DFT results

Compound	Symmetry	System	Theory	Remark	Result
SrIn2P2	P63/mmc	at 300 K	r2SCAN+rVV10	-	frequency below which heat is carried in 100 nm grains (50%) 70 cm-1; frequency below which heat is carried in 100 nm grains (90%) 130 cm-1
tetragonal AlCMo	P4/nmm	-	PET-MAD-S 1.6 (machine-learned potential)	-	lowest optical phonon at the zone centre (negative if imaginary) 88.96 cm⁻¹
orthorhombic Cu<sub>2</sub>In<sub>3</sub>TiZr<sub>2</sub>	Amm2	-	HSE	-	formation energy -0.26 eV per atom
cubic Co<sub>5</sub>FeS<sub>8</sub>	F-43m	-	r²SCAN	-	field gradient Vzz (Fe) 12.9 ×10²¹ V/m²; field gradient's asymmetry (Fe) 0.00
NiTe<sub>2</sub> contact to ML MoSi<sub>2</sub>N<sub>4</sub>	-	-	r2SCAN+rVV10	-	unrelaxed work of separation 0.286 J/m²; spacing 3.56 Å; work function of the contact 4.67 eV; change of vacuum level on adding the sheet -0.219 eV
monoclinic Ca<sub>2</sub>IrNiO<sub>6</sub>	P2<sub>1</sub>/c	-	r2SCAN+U	-	bulk over shear modulus 2.21; longitudinal sound speed 6.32 km/s; transverse sound speed 3.36 km/s; mean sound speed 3.75 km/s; Debye temperature 497 K; minimum lattice thermal conductivity 1.4 W/(m K)
tetragonal HfNbNi<sub>2</sub>Si<sub>4</sub>	P4mm	-	r²SCAN	-	states at the Fermi level 0.32 per eV per atom
ZnRh2NiC	P4/mmm	-	GGA-PBEsol	-	elastic constant C33 393.2 GPa; elastic constant C44 71.38 GPa; Poisson's ratio (Hill average) 0.317; longitudinal speed of sound in a polycrystal 6.231 km/s; transverse speed of sound in a polycrystal 3.228 km/s; elastic Debye temperature 472.4 K
tetragonal B<sub>2</sub>Fe<sub>5</sub>Si	I4/mcm	T/K = 300	r²SCAN	metallic, and in good metals electrons carry most of the heat; the lattice part leaves out scattering by electrons, so may be too high	electronic thermal conductivity by Wiedemann Franz at 300 K (PBEsol) 11 W/(m K); lattice thermal conductivity (a) 16 W/(m K); lattice thermal conductivity (b) 16 W/(m K); lattice thermal conductivity (c) 16 W/(m K)
NbRh	Pmma	-	r²SCAN	-	states at the Fermi level 0.93 per eV per atom
Fr2(NO2)(NO3)	Ima2	-	r²SCAN	-	mean Bader basin volume (Fr) 40.5 Å³; mean Bader basin volume (N) 9.1 Å³; mean Bader basin volume (O) 16.4 Å³
trigonal CSe<sub>2</sub>Ta<sub>2</sub>	P-3m1	-	r2SCAN+rVV10	-	reflectance (450 nm) 32 %; reflectance (550 nm) 31 %; reflectance (633 nm) 44 %; reflectance (650 nm) 45 %
CaInAlS4	Cmcm	(010) surface, ending in 2 S over InAl, from the bulk band edges	HSE	-	surface electron affinity 4.94 eV
orthorhombic Ge<sub>2</sub>Ir<sub>2</sub>Ta (010)	Pnnm	outermost layer Ge, subsurface Ir	r²SCAN	-	work function 4.82 eV
tetragonal AuPtSr<sub>2</sub>	P4/mmm	-	r²SCAN	-	absorption of a small sphere in water (400 to 700 nm) 24 μm²/μm³; absorption of a small sphere in water (700 to 1350 nm) 11 μm²/μm³
tetragonal Al<sub>2</sub>AuNi<sub>3</sub>Ti<sub>2</sub>	P-4m2	-	r2SCAN+rVV10	-	density of states within about 0.2 eV of the Fermi level 0.751 states/eV per atom